Simulation summary

Q: What does HSE give for Al2SSe2 (Imm2)?
A: The volume of the conventional unit cell (Z = 2) is 244.8 Å³.

Q: What does r²SCAN give for Pd9PtAu2 (P4/mmm)?
A: The volume of the unit cell (12 atoms) is 184.7 Å³ and the volume per atom is 15.39 Å³.

Q: What does r2SCAN+rVV10 give for K2TiTe2Se (Cmc21)?
A: The volume of the conventional unit cell (24 atoms) is 843.8 Å³.

Q: What does GGA-PBEsol give for K2BaSrI6 (C2/m)?
A: The unit cell volume (20 atoms) is 882.4 Å³.

Q: What does r²SCAN give for ScZr3Zn8 (P3m1)?
A: The unit cell volume is 199.2 Å³, the number of formula units Z is 1 and the volume per atom is 16.60 Å³.

Task: estimate the GGA-PBEsol result for MgSeO (P213).
Answer: cell volume 176.1 Å³ and number of atoms in the cell 12

Q: What does BLYP give for iridarsenite (iridium diarsenide)?
A: The unit-cell volume (Z = 4) is 229.8 Å³ and the volume per atom is 19.15 Å³.

Task: estimate the GGA-PBEsol result for SbSO (I4/mmm).
Answer: unit-cell volume 205.5 Å³ and number of formula units Z 4